{"formula": "cesium magnesium tin telluride (Cs2MgSnTe4)", "sg": "I-42m", "xc": "r²SCAN+rVV10", "conventional cell volume (16 atoms) [Å³]": 618.9, "volume per atom [Å³]": 38.68}
{"formula": "HfCu2Al intermetallic", "sg": "P6_3/mmc", "xc": "GGA-PBEsol", "conventional cell volume (8 atoms) [Å³]": 118.2}
{"formula": "Heusler TiPd2Sn", "xc": "r²SCAN", "conventional cell volume [Å³]": 265.3, "number of formula units Z": 4, "volume per atom [Å³]": 16.58}
{"formula": "rubidium magnesium zinc hydride (Rb2MgZnH6)", "sg": "Fm-3m", "xc": "GGA-PBEsol", "conventional cell volume [Å³]": 503.2, "number of formula units Z": 4, "volume per atom [Å³]": 12.58}
{"formula": "Ba4Sb6O19", "sg": "I4_1/amd", "xc": "r²SCAN", "conventional cell volume [Å³]": 1768, "number of formula units Z": 4}
{"formula": "Pt2CuLi", "sg": "Pmmm", "xc": "r²SCAN", "conventional cell volume [Å³]": 54.00, "number of formula units Z": 1}
{"formula": "Li2NbSe2Br", "sg": "P6_3/mmc", "xc": "HSE06+D3", "conventional cell volume [Å³]": 205.1, "number of atoms in the cell": 12}
{"formula": "erbium silver sulfide (ErAgS2)", "sg": "I4_1md", "xc": "r²SCAN", "conventional cell volume [Å³]": 343.7, "number of atoms in the cell": 16, "volume per atom [Å³]": 21.48}
{"formula": "TiWSi2C4", "sg": "P3m1", "xc": "PET-OMAD-S (machine-learned potential)", "conventional cell volume [Å³]": 92.33, "number of formula units Z": 1}
{"formula": "CdZnSSe", "sg": "P3m1", "xc": "Stillinger-Weber (force field)", "conventional cell volume [Å³]": 94.40, "number of formula units Z": 1}
{"formula": "gadolinium monosilicide", "sg": "Pnma", "xc": "r²SCAN+D4", "conventional cell volume (8 atoms) [Å³]": 176.6, "volume per atom [Å³]": 22.08}
{"formula": "ordered Cs1.5Na0.5MoO4", "sg": "P-3m1", "xc": "PET-OMAD-S (machine-learned potential)", "conventional cell volume (14 atoms) [Å³]": 280.6, "volume per atom [Å³]": 20.04}